Simulation summary

HSE06 hybrid DFT gives Li2W4O13 (C2) a calculated smallest direct gap of 3.57 eV and a calculated band gap with SOC of 3.02 eV.
DFT (PBE) predicts that ilmenite-type magnesium metastannate (R-3) has a calculated bandgap energy of 2.81 eV. In the lab, MgSnO3 (phase not stated) shows an optical gap of 3.38 eV (film, direct allowed, spray-deposited from 1:1 Mg:Sn solution, annealed at 500 C, Tauc plot).